First-principles data

With r2SCAN+U, we obtain for orthorhombic ZnCr₂PaO₈ [F222] a magnetisation μ0M of 0.23 T.

With MACE-MPA-0 (machine-learned potential), we obtain for tetragonal PdIn₂ [I4/mcm] ((100)-plane biaxial strain: +0.8%) a frequency of the lowest Γ-point optical mode (negative values denote imaginary frequencies) of 64.53 cm⁻¹.

With PET-OMat-S (machine-learned potential), we obtain for orthorhombic ordered Ga₀.₅Al₀.₅S [Pnma] a shear modulus (VRH average) of 17.77 GPa, a VRH-averaged elastic modulus E of 41.92 GPa, a Poisson's ratio (Hill) of 0.180, a polycrystalline P-wave velocity of 3.900 km s⁻¹, a transverse acoustic velocity vT in polycrystalline form of 2.437 km s⁻¹ and a Debye temperature ΘD from the average sound velocity of 283.9 K.

With r²SCAN, we obtain for Na₄Ga₃Si₃O₁₂Cl sodalite an electronic contribution to the dielectric constant of 2.34, an ionic dielectric constant of 2.81, a n of 1.53, a Δn of 0.000, a below-bandgap Fresnel reflectance of 0.044 and an electronic polarizability αe of 26.4 Å³ per formula unit.

Calculations on scheelite-type CaMoO4 [I41/a] (+3% uniaxial strain along [110]) with PBEsol yield a frequency of the lowest Γ-point optical mode (negative values denote imaginary frequencies) of 108.3 cm⁻¹.

Calculations on monoclinic TlSeS [P2₁/c] with r²SCAN yield a hole effective mass (harmonic mean over directions) of 0.468 m₀.

With r2SCAN+U, we obtain for BaSr3Co4O12 [P1] an E_above_hull of 8 meV atom⁻¹ and a mass density of 5.48 g/cc.

With r²SCAN, we obtain for hexagonal YScIn [P6₃/mmc] a spin-wave bandwidth of 523 meV.

With r²SCAN, we obtain for Sc6GeP2S3 [C2/m] a L* of 66, a color coordinate a* of 0.00, a b* value of 2 and a CIELAB chroma C* of 2.

Calculations on ScAgSSe [Cm] (-3% biaxial strain in the (010) plane, other dimensions held) with MACE-MPA-0 (machine-learned potential) yield a frequency of the lowest Γ-point optical mode (negative values denote imaginary frequencies) of 64.74 cm⁻¹.

With RPA+ on HSE06's orbitals, we obtain for Ni migration by the interstitial mechanism in SnO2 (rutile, charge +2, unpaired electrons: 2) (remark: By the program's test, r2SCAN's top is a crossing of two electronic states, and not a smooth saddle; this method missed its lab check) a barrier height for migration in the [0 0 1] direction of 0.81 eV.

Calculations on triclinic CoMnV₄O₁₂ [P1] with r2SCAN+U yield a phonon contribution to the Helmholtz free energy (T = 50 K) of 73 meV atom⁻¹, a phonon contribution to the Helmholtz free energy (T = 100 K) of 71 meV atom⁻¹, a phonon contribution to the Helmholtz free energy (T = 200 K) of 61 meV atom⁻¹, a phonon contribution to the Helmholtz free energy (T = 298 K) of 44 meV atom⁻¹, a phonon contribution to the Helmholtz free energy (T = 600 K) of -44 meV atom⁻¹ and a phonon contribution to the Helmholtz free energy (T = 1000 K) of -214 meV atom⁻¹.

With r2SCAN+U, we obtain for orthorhombic Ni₅SiO₄(BO₃)₂ [Pnma] a max. atomic moment of 1.69 Bohr magnetons, a magnetisation μ0M of 0.00 T and an energy change from FM to the most stable non-FM ordering of -19 meV per magnetic atom.

Calculations on tetragonal FeIr₅Al₄ [P4/mmm] with r²SCAN yield a modulus of elasticity in shear of 127 GPa, a Young modulus of 326 GPa, a Poisson's ratio of 0.28, a mass density of 13.9 g/cc, an incompressibility K of 252 GPa and an A^U of 0.19.

Calculations on Fe2O(PO4) [C2/c] with r2SCAN+U yield a highest phonon frequency ω_max of 1149 cm⁻¹, a frequency of the uppermost LO branch as q → 0 of 1096 cm⁻¹, a DOS-weighted average phonon frequency ωav of 438 cm⁻¹, a θD (from mean phonon frequency) of 840 K, a largest gap in the vibrational density of states (VDOS) of 372 cm⁻¹ and a vibrational energy at 0 K of 81.5 meV atom⁻¹.

With r²SCAN, we obtain for monoclinic Na₂U₂ZrS₆ [C2/m] a cell volume per atom of 24.6 Å³ per atom.

Calculations on the (101̄2) hexagonal Mn₂Os₃C surface [P6̄m2] with r²SCAN yield an E_surf of 3.07 J m-2.

With r²SCAN, we obtain for the (100) FeB-type YPt surface (terminated by Y over Pt) a workfunction of 2.47 eV.

With r2SCAN+rVV10 with HSE06 band edges, we obtain for Te on Ga's site in GaTeCl [Pnnm] (in the growth that favours it most) a ΔHf (EF = E_VBM + Eg/2) of 2.02 eV.

With r²SCAN, we obtain for ScHfAl2 [P4/mmm] a first-neighbor distance r(Hf–Al) of 2.99 Å and a first-neighbor distance r(Sc–Al) of 2.99 Å.

Calculations on trigonal CsScGe₂Br₈ [P3̄] with r2SCAN+rVV10 yield an E_above_hull of 34 meV atom⁻¹, a cohesive energy of 3.35 eV per atom and a mass density of 4.14 g/cc.

Calculations on Ce replacing In (CeIn) in rhombohedral ordered In₁.₅Ga₀.₅O₃ [R3̄] (at the chemical potential limit most favorable to the defect) with r2SCAN with HSE06 band edges (remark: further charges may be stable) yield a ΔHf (EF = E_VBM + Eg/2) of -0.60 eV.

With r2SCAN+rVV10, we obtain for monoclinic Sr₂NiI₆ [C2/m] a me* of 1.69 m₀.

With PBEsol, we obtain for monoclinic Cs₃Ag₂AuCl₆ [C2/m] a frequency of the lowest Γ-point optical mode (negative values denote imaginary frequencies) of 14.05 cm⁻¹, an average electronic part of the relative permittivity of 2.242 and an orientationally averaged refractive index in the long-wavelength limit of 1.497.

With MACE-MPA-0 (machine-learned potential), we obtain for orthorhombic BiGa₂AlN₄ [Aem2] a bulk elastic modulus of 145 GPa.

With HSE06, we obtain for tetragonal MgPdZn₂ [I4/mmm] a frequency of the lowest Γ-point optical mode (negative values denote imaginary frequencies) of 111.3 cm⁻¹.

With r2SCAN with HSE06 band edges, we obtain for In vacancy in In3AlP4 [P-43m] a N_unpaired (q = +3) of 0.00, a N_unpaired (q = +1) of 0.00, a N_unpaired (q = -2) of 1 and a N_unpaired (q = -3) of 0.00.

With r²SCAN, we obtain for triclinic Lu₃TaO₇ [P1̄] an electronic contribution to the dielectric constant of 4.32, an ionic dielectric constant of 25.0, a n of 2.08, a Δn of 0.067, a below-bandgap Fresnel reflectance of 0.123 and an electronic polarizability αe of 17.5 Å³ per formula unit.

Calculations on tetragonal gadolinium copper oxide [I4/mmm] with r²SCAN yield a C11 of 294 GPa, a C12 of 170 GPa, a C13 of 65.1 GPa, a C33 of 253 GPa, a C44 of 37.4 GPa and a C66 of 137 GPa.

Calculations on monoclinic Mn₂NbO₃(PO₄) [Cm] with r2SCAN+U yield a bulk elastic modulus of 113 GPa.

With HSE06, we obtain for a (111) film of Y2FeGa6 (about 15 Å thick (on the ordered crystal's own axes), with In for the outermost Ga) a DOS within ~0.2 eV of EF of 0.222 states/eV per atom, a spin polarization near EF of -7.28 % and a largest atomic spin magnetic moment of 2.851 Bohr magnetons.

Calculations on Zr5Sn3Se [P63/mcm] with r²SCAN yield an E_f of -0.89 eV per atom.